Simulation summary

| formula | symmetry | method | net magnetic moment [μB per formula unit] |
|---|---|---|---|
| TiCoGe | P4/nmm | r2SCAN meta-GGA | 0.77 |